| formula | space group | system | method | remark | result |
|---|---|---|---|---|---|
| alpha-cristobalite GeO2 | P41212 | O vacancy | r2SCAN with HSE06 band edges | - | unpaired electron count at charge +2 0.00; unpaired electron count at charge 0 0.00; unpaired electron count at charge -1 1 |
| AgCd2GaS4 | I-42m | Ga vacancy | r2SCAN with HSE06 band edges | further charges may be stable | unpaired electron count at charge +3 0.00; unpaired electron count at charge +2 1; unpaired electron count at charge +1 0.00; unpaired electron count at charge 0 1; unpaired electron count at charge -1 0.00; unpaired electron count at charge -2 1 |
| 3R-copper aluminum oxide | - | native O interstitial (O_i) | r2SCAN with HSE06 band edges | - | unpaired electron count at charge +1 1; unpaired electron count at charge 0 2; unpaired electron count at charge -1 1; unpaired electron count at charge -2 0.00 |
| Ba3SrSb2O9 | P-1 | Ba monovacancy (VBa), 2i site at (0.36, 0.68, 0.6) | r2SCAN with HSE06 band edges | - | unpaired electron count at charge +1 1; unpaired electron count at charge 0 0.00; unpaired electron count at charge -1 1; unpaired electron count at charge -2 0.00 |